{"compound": "ZnY2Se4", "space_group": "I-42m", "method": "PET-OMAD-S (machine-learned potential)", "unit-cell volume (Z = 2) [Å³]": 356.8, "volume per atom [Å³]": 25.49}
{"compound": "HgCdO2", "space_group": "R-3m", "method": "r²SCAN", "volume of the unit cell (hexagonal axes) [Å³]": 197.2, "number of formula units Z": 3}
{"compound": "Sr2ZnO3", "space_group": "Immm", "method": "r2SCAN+U", "volume of the conventional unit cell [Å³]": 179.0, "number of formula units Z": 2, "volume per atom [Å³]": 14.92}
{"compound": "NiPtRuTa", "space_group": "Pmmm", "method": "MACE-MPA-0 (machine-learned potential)", "cell volume V [Å³]": 57.48, "number of atoms in the cell": 4}
{"compound": "tetragonal SiS₂", "method": "PET-OMAD-S+D3(BJ) (machine-learned potential)", "cell volume V (12 atoms) [Å³]": 242.6}
{"compound": "AlGa₄P₂Sb₃", "space_group": "Cm", "method": "PET-MAD-S 1.6 (machine-learned potential)", "unit cell volume [Å³]": 503.3, "number of atoms in the cell": 20}
{"compound": "Cd2P3I", "space_group": "C2/c", "method": "PET-OMat-S+D3(BJ) (machine-learned potential)", "conventional cell volume [Å³]": 561.0, "number of atoms in the cell": 24}
{"compound": "Ca3Cu2Au4", "space_group": "C2/m", "method": "r²SCAN", "unit-cell volume (18 atoms) [Å³]": 381.6, "volume per atom [Å³]": 21.20}
{"compound": "FeSbO₄", "space_group": "P2/c", "method": "r2SCANh", "volume of the conventional unit cell [Å³]": 146.6, "number of atoms in the cell": 12, "volume per atom [Å³]": 12.22}
{"compound": "Ru₃Pd₃GeSi₂", "space_group": "P6̄", "method": "MACE-MPA-0 (machine-learned potential)", "volume of the conventional unit cell (Z = 1) [Å³]": 128.2, "volume per atom [Å³]": 14.25}
{"compound": "ZnSO₄", "space_group": "I4̄", "method": "DFT-LDA", "unit cell volume [Å³]": 169.3, "number of formula units Z": 2}
{"compound": "CaPd5", "space_group": "P6/mmm", "method": "CHGNet 0.3.0 (machine-learned potential)", "unit-cell volume [Å³]": 111.8, "number of formula units Z": 1}
{"compound": "Be₂Si₂NAs₃", "space_group": "C2", "method": "HSE", "cell volume (16 atoms) [Å³]": 247.2}
{"compound": "Ti₂ZrC₃", "space_group": "Immm", "method": "GGA-PBEsol", "conventional cell volume (12 atoms) [Å³]": 130.8}
{"compound": "Ru₆WTa₅", "space_group": "Immm", "method": "r2SCAN+rVV10", "volume of the unit cell [Å³]": 370.9, "number of atoms in the cell": 24, "volume per atom [Å³]": 15.45}
{"compound": "Lu2PBi", "space_group": "R-3m", "method": "GGA-PBEsol", "cell volume (hexagonal axes) [Å³]": 289.2, "number of formula units Z": 3, "volume per atom [Å³]": 24.10}
{"compound": "Ir₂S₃", "space_group": "Pbcn", "method": "revPBE", "unit-cell volume (Z = 4) [Å³]": 324.0, "volume per atom [Å³]": 16.20}
{"compound": "TiTaMo6", "space_group": "Amm2", "method": "AM05", "conventional cell volume (16 atoms) [Å³]": 247.3, "volume per atom [Å³]": 15.46}
{"compound": "Y₂PTe", "space_group": "Cmcm", "method": "GGA-PBEsol", "unit cell volume [Å³]": 399.5, "number of formula units Z": 4, "volume per atom [Å³]": 24.97}
{"compound": "V₃LiK₂F₁₂", "space_group": "R3̄m", "method": "PBE+U", "volume of the conventional unit cell (hexagonal axes, Z = 3) [Å³]": 864.5}
{"compound": "PbLiI₃", "space_group": "R3̄", "method": "r2SCAN+rVV10", "volume of the unit cell (hexagonal axes) [Å³]": 1108, "number of atoms in the cell": 30, "volume per atom [Å³]": 36.95}
{"compound": "ZnAu2Sn", "space_group": "Fm-3m", "method": "HISS+SOC", "conventional cell volume [Å³]": 297.3, "number of formula units Z": 4}
{"compound": "NbO₄", "space_group": "P4/mcc", "method": "MACE-MPA-0 (machine-learned potential)", "conventional cell volume (10 atoms) [Å³]": 111.3}
{"compound": "CoMgTe₃", "space_group": "P2₁", "method": "r2SCAN+rVV10", "volume of the unit cell [Å³]": 1082, "number of atoms in the cell": 40}